Task: estimate the r²SCAN result for Cu2InF6 (space group C2/m, no. 12).
Answer: shortest Cu–F bond length 1.97 Å and shortest In–F bond length 2.08 Å